DFT results

vdW-DF3-opt2 gives CuCd(SeO3)2 (P21/c) (remark: in its own antiferromagnetic order) a magnetic moment of 0.00 μB/formula unit.

r²SCAN gives Cu2ScTe3 (C2/m) a magnetic moment of 0.00 μB/formula unit.

r²SCAN predicts that Mo2ScW (P4/nmm) has a magnetic moment of 0.00 μB/formula unit.

r²SCAN predicts that C2Fe17Y2 (C2/m) has a magnetic moment of 41.94 μB/formula unit.

r²SCAN gives CuAu3O6 (P1) a magnetic moment of 0.00 μB/formula unit.

r²SCAN gives C2Sb2Zr3 (R-3m) a magnetic moment of 0.00 μB/formula unit.

GGA-PBE gives FeNiPdPt (Pmm2) (remark: another spin order may be lower) a magnetic moment of 4.59 μB/formula unit.

r2SCAN+U gives O4V2Zn (I41/a) a magnetic moment of 0.00 μB/formula unit.

vdW-DF-cx gives vacancy-ordered double perovskite Br6Cs2Pd a magnetic moment of 0.00 μB/formula unit.

r²SCAN predicts that Bi5La3O12 (C2/m) has a magnetic moment of 0.00 μB/formula unit.

GGA-PBEsol predicts that K6P5S20Yb3 (C2/c) has a magnetic moment of 3.00 μB/formula unit.

GGA-PBEsol predicts that RuReO4 (P2/c) has a magnetic moment of 0.00 μB/formula unit.

r²SCAN predicts that AgZn3 (P-4m2) has a magnetic moment of 0.00 μB/formula unit.

r²SCAN gives Co7Rh (Fm-3m) a magnetic moment of 13.97 μB/formula unit.

MS0 predicts that Ce2O2S (P-3m1) has a magnetic moment of 2.0 μB/formula unit.

r²SCAN predicts that K2GdF5 (Pnma) has a magnetic moment of 0.00 μB/formula unit.

r²SCAN predicts that Ta2BC (Pmmn) has a magnetic moment of 0.00 μB/formula unit.

r²SCAN predicts that Ni5Te (C2/m) has a magnetic moment of 0.00 μB/formula unit.

GAM predicts that CoPd3 (R-3m) has a magnetic moment of 3.01 μB/formula unit.

r2SCAN+rVV10 gives Sc5SiTe5 (C2/m) a magnetic moment of 0.00 μB/formula unit.

MS2 gives Ca3Ge4Pr (Pmm2) (remark: 4f moments left out) a magnetic moment of 0.00 μB/formula unit.

r2SCAN+rVV10 predicts that Pd4Au3Ga (P4/mmm) has a magnetic moment of 0.00 μB/formula unit.

r²SCAN predicts that BaPtC3 (P6/mmm) has a magnetic moment of 0.00 μB/formula unit.

LDA gives Ru2CoCu (R-3m) (remark: doubtful) a magnetic moment of 0.00 μB/formula unit.